DFT-r2SCAN run on orthorhombic O5SiZn2 [No. 44] finished: largest ωLO among the polar modes = 1113 1/cm
DFT-PBEsol run on In7Zn2 [P-31m] finished: V/N = 23 Å³/atom